Calculated properties

[r2SCAN+U+rVV10] Rb2VI5Br in Fmm2: absolute value of the nuclear quadrupole coupling constant of vanadium = 8.31 MHz, highest pure quadrupole resonance frequency of vanadium = 1.76 MHz, main component V_zz of the EFG tensor at Br = 17.1 ×10²¹ V/m², (V_xx − V_yy)/V_zz at the Br site = 0.27, absolute value of the nuclear quadrupole coupling constant of bromine = 128 MHz, highest pure quadrupole resonance frequency of bromine = 64.8 MHz
[DFT (r2SCAN)] LaZn2Al4 in Cmmm: bulk elastic modulus = 80 GPa
[r2SCAN+U+rVV10 shifted to the HSE06 gap] triclinic Li2CaMnCl8 in P-1: long-wavelength refractive index = 2.00, high-frequency dielectric constant = 4.02, n at 589 nm = 2.19, long-wavelength refractive-index anisotropy = 0.052, optical anisotropy Δn (589 nm) = 0.207, direct absorption onset at α = 1 μm⁻¹ = 1.72 eV
[DFT (r2SCAN)] rhombohedral Ti4GeSe8 in R-3m: avg. Bader charge (Ti) = 1.66 e, avg. Bader charge (Ge) = 0.92 e, avg. Bader charge (Se) = -0.95 e